[r²SCAN] Ca2PuTiN4 in P2/m: dNN(Ti–N) = 2.13 angstrom, dNN(Pu–N) = 2.28 angstrom, dNN(Ca–N) = 2.44 angstrom
[r²SCAN+rVV10] W(110) coating on TaN(001) (rock salt structure): wetting angle = 90 degrees, equilibrium interface separation deq = 2.24 angstrom
[GGA-PBEsol] Cs2AcLaTeS3 in Pm, on the lattice of Cs2AcLaSeS3: lowest zone-center optical phonon frequency (negative if imaginary) = 38.97 1/cm, average high-frequency dielectric constant = 5.395, polarization-averaged long-wavelength refractive index = 2.323
[r²SCAN+D4] ZnAl2O4 spinel in #227, P-for-O substitution, substitution level 1/16: ΔE_sub = 9.02 eV